Computed values

formula; symmetry; theory; volume of the conventional unit cell [Å³]; number of formula units Z; volume per atom [Å³]
Ir7Co3Fe2; Cmmm; PET-OMat-S (machine-learned potential); 316.7; 2; 13.19